Calculated properties

Sr2SnSe5 (space group P21212) by r2SCAN+rVV10 → heat of formation -1.4 eV per atom
zinc peroxide (ZnO2) (space group Pa-3) by HSE06 hybrid DFT → computed lowest direct band-gap energy E_dir 4.601 eV
GdCuW2O8 (space group P-1) by r2SCAN meta-GGA → E_above_hull 21 meV per atom, cohesive energy per atom 6.32 eV per atom, density 7.90 g/cm3, SOC-corrected formation energy -2.428 eV per atom
GeSeS (space group Pmm2), at T = 300 K by r2SCAN+rVV10 → median mean free path Λ of thermal energy carriers 38 nm, κ-weighted median phonon speed 3.6 km s⁻¹, median τ_ph (heat carriers) 11 ps
SrSe(100)/SnO2(100) junction by r2SCAN+rVV10 → work of separation 0.541 J m⁻², shortest nearest-neighbor distance across the interface 2.53 Å, interfacial dipole -1.24 eV
MnFe(PO4)2 (space group Pmn21) by r2SCAN+U shifted to the HSE06 gap → direct optical absorption onset E_onset at 1 μm⁻¹ 3.05 eV, computed absorption onset energy minus bandgap 0.00 eV, absorption coefficient at 589 nm from direct transitions 0.00 per μm, ideal solar cell efficiency for a 0.5 μm thick absorber with direct absorption only 3.4 %
Pmc21 AlGaN2(100) on P63/mmc Ru(10-11) by r2SCAN+rVV10 (remark: this method missed its lab check) → out-of-plane static dielectric constant of the film 8.76
Ba3Pd2Au3 (space group Cmcm) by r2SCAN meta-GGA → heat of formation -0.7 eV per atom
LaCu3S3 (space group P-31m) by r2SCAN meta-GGA → magnitude of e²qQ/h at the Cu site 10.2 MHz, highest ν_NQR(Cu) 5.10 MHz, V_zz(S) 1.09 ×10²¹ V/m², quadrupole asymmetry parameter for sulfur 0.56, magnitude of e²qQ/h at the S site 1.82 MHz, highest ν_NQR(S) 0.957 MHz
Mg15Si (space group P-6m2) by r2SCAN meta-GGA → unscreened Drude plasma energy 5.05 eV, lowest volume plasmon energy E_p 11.65 eV, −ε′/ε″ (633 nm) 2.1, solar absorptance α_s (opaque) 13 %, visible light transmittance of a 10 nm film 20 %, energy width ΔE of the hyperbolic window 0.00 eV
NaTl3Np2Te6 (space group C2/m) by r2SCAN+rVV10 → Np–Te nearest-neighbor distance 3.04 Å, Na–Te nearest-neighbor distance 3.19 Å, Tl–Te nearest-neighbor distance 3.36 Å
CoIrAl2 (space group P4/mmm), m/n superlattice, m = 4, n = 4 by r2SCAN meta-GGA → magnetic moment per atom 0.1 Bohr magnetons per atom
Cd0.636Pb0.364Te (space group F-43m), random solid solution by r2SCAN+rVV10 (remark: The cell didn't keep the structure that is given, since the atoms of one kind of site moved 0.83 Å together, its atoms lie 0.57 Å (rms) from their sites and it was strained by 42%, so its values are those of a distorted form; The semilocal gap was 0.15 eV narrower at other k-points than at the end members' valleys, so the gap is too wide by about that) → average length of the cadmium–tellurium bonds in this structure 3.05 Å, average length of the lead–tellurium bonds in this structure 3.19 Å
In4GaBr5 (space group I4/m) by r2SCAN+rVV10 → in-plane (ab) electron effective mass 0.33 mₑ, electron effective mass m_e* along the c direction 0.94 mₑ
La3NbO7 (space group Cmcm), (110) surface, ending in half a plane of O over O, from the bulk band edges by HSE06 hybrid DFT → E_vac − E_VBM 6.4 eV
Nb(110)/InGaAs2(112) [zincblende (110)] junction by r2SCAN+rVV10 → shortest nearest-neighbor distance across the interface 2.58 Å, interfacial dipole 0.26 eV
alpha-thallium, (10-11) surface plane, Tl termination above Tl by r2SCAN meta-GGA → outward displacement of the outermost Tl atoms relative to the slab centre -0.41 Å
Ge2Si5C (space group Cm), (010) surface plane, 5.5 Å thick layer by HSE06 hybrid DFT (remark: doubtful: the cells may differ in a second way, such as a distortion that only some of them made, so their differences needn't come from the stated change) → computed lowest direct band-gap energy E_dir 0.483 eV
Ba2Au5Sb3 (space group Ibam) by r2SCAN+rVV10 → resistivity × MFP, worst axis 50.5 ×10⁻¹⁶ Ω m²
Ca3Au5Ga6 (space group Pmmn) by r2SCAN meta-GGA → mean net atomic charge of Ca from Bader analysis 1.42 e, mean net atomic charge of Au from Bader analysis -1.17 e, mean net atomic charge of Ga from Bader analysis 0.26 e
Pb3SnS4 (space group R-3m), P = 4 GPa by SCAN → average volume per atom 24 Å³ per atom
Na2CuAsS4 (space group I-42m) by MACE-MPA-0 (machine-learned potential) → lowest Γ-point phonon frequency excluding acoustic modes (imaginary reported as negative) 75.50 cm^-1
HgSn3Te3Se (space group Amm2) by DFT (PBEsol) → computed energy band gap 0.0 eV
C4H9NaO7 (space group P-1) by r2SCAN+rVV10 shifted to the HSE06 gap → refractive index n at 8° from [010] (λ = 589 nm) 1.44, n (λ = 589 nm, E at 12° to a) 1.56, 589 nm refractive index for polarization 19° off the c-axis 1.79
corundum (alumina), Si_Al-Hf_Al pair by HSE06 hybrid DFT → complex binding energy (Fermi energy at the valence band edge, isolated defects minus complex) -0.36 eV, complex binding energy (Fermi energy at mid-gap, isolated defects minus complex) -0.36 eV, complex binding energy (neutral pair from neutral constituents, isolated defects minus complex) 3.14 eV
Hf2NiAs2 (space group P63/mmc) by r2SCAN meta-GGA → unscreened Drude plasma energy 2.41 eV, lowest volume plasmon energy E_p 19.71 eV, solar absorptance α_s (opaque) 45 %, visible light transmittance of a 10 nm film 23 %, energy width ΔE of the hyperbolic window 0.00 eV, avg. Im ε_inter for λ from 800 to 2500 nm 38
Sb3AsS6 (space group Pmc21), n-type carriers by r2SCAN+SOC (remark: The undoped crystal's own electrons and holes change the coefficient by 10 μV/K or more up to 10¹⁸ per cm³ at 900 K, and the second set's often at heavier doping and lower temperature too. Those values hang on the gap, and on giving electrons and holes the same relaxation time. r2SCAN usually makes a gap too narrow. HSE06 gives these bands a gap of 1.42 eV) → largest ratio of power factor to scattering time at room temperature 4.7 ×10¹⁰ W/(m K² s), largest ratio of power factor to scattering time at 600 K 11 ×10¹⁰ W/(m K² s), largest ratio of power factor to scattering time at 900 K 19 ×10¹⁰ W/(m K² s)
ZnMn2S4 (space group Fd-3m), (111) surface plane, half a layer of Mn termination above Zn by r2SCAN meta-GGA → local moment on the manganese atoms nearest the surface 4.10 μB
Zn2Be2Se3S (space group Pmn21) by HSE06 with spin-orbit coupling where it matters, averaged at 300 K, over all directions → average effective mass of holes with the HSE06 hybrid functional 0.66 mₑ
Hg4TeSeS2 (space group I-42m), (103) surface by r2SCAN+rVV10 → surface energy per unit area 0.3 J m⁻²
Sc2TiGaC (space group P4/mmm) by r2SCAN meta-GGA → g(E_F) 0.45 per eV per atom
Ag3MnS4 (space group I-42m) by r2SCAN meta-GGA → plasma energy ħω_p 1.40 eV, Fermi velocity v_F (rms) 2.23 ×10⁵ m/s, λ × ρ_0 59.7 ×10⁻¹⁶ Ω m², min. plasma freq. 1.36 eV, maximum plasma energy ħω_p 1.48 eV, product of resistivity and electron mean free path along the most favourable axis 56.9 ×10⁻¹⁶ Ω m²